Simulation summary

| formula | symmetry | system | method | remark | result |
|---|---|---|---|---|---|
| Ti2TeSe5 | Pm | - | r2SCAN+D3(BJ) | - | DOS near EF (about ±0.4 eV) 0.178 states/eV per atom; highest Γ-point phonon frequency of the simulation cell 329.5 cm-1; mixing enthalpy with respect to P21/m TiSe3 and P21/m TiTe3 2.695 meV/atom |
| AlB2-type MoB2 | - | Gd_Mo, sublattice concentration 1/8 | rMS-RPBEl | - | DOS near EF (about ±0.4 eV) 0.439 states/eV per atom; spin polarization near EF -0.80 %; total spin moment per cell 6.373 μB; maximum local spin moment 6.718 μB |
| TaMoSe3Te | Pmm2, #25 | neutral Mo_Ta (next to 6 Se), 24-atom supercell | OFR2 | doubtful: the cell's symmetry or starting geometry may have kept it from a lower structure | DOS near EF (about ±0.4 eV) 0.549 states/eV per atom |
| Ta6WIr5 | Cmmm | - | PBEsol | - | DOS near EF (about ±0.4 eV) 0.898 states/eV per atom |
| CaEu2La3Zn3In3 | Imm2 | - | PBEsol | - | DOS near EF (about ±0.4 eV) 1.554 states/eV per atom; spin polarization near EF 57.23 %; highest Γ-point phonon frequency of the simulation cell 171.5 cm-1; maximum local spin moment 6.879 μB; mixing enthalpy with respect to F-43m CaLaZnIn and F-43m EuLaZnIn 3.450 meV/atom |
| Sc4AsS2 | P21/m, #11 | Si_As, sublattice concentration 1/4 | vdW-DF3-opt2 | - | DOS near EF (about ±0.4 eV) 0.626 states/eV per atom |
| CuNiZn2Ge | P2/m, #10 | superlattice, 1/1 stacking | PBEsol | - | DOS near EF (about ±0.4 eV) 0.281 states/eV per atom; Hill-averaged shear modulus GH 60.60 GPa; Hill-averaged Young's modulus 156.8 GPa; Poisson's ratio (Hill) 0.294; longitudinal wave velocity of the polycrystalline aggregate 5.136 km/s; isotropic aggregate VS 2.775 km/s |
| Ta2Sn3SSe9 | P1, #1 | neutral Vac_Se (site 5 of 9), 30-atom supercell | rVV10 | - | DOS near EF (about ±0.4 eV) 0.281 states/eV per atom |
| TaRu3Al2 | P4/mmm, #123 | - | HSE06 | - | DOS near EF (about ±0.4 eV) 0.245 states/eV per atom |
| Sc3GeN2 | P63/mmc, #194 | - | PBEsol | - | DOS near EF (about ±0.4 eV) 0.206 states/eV per atom |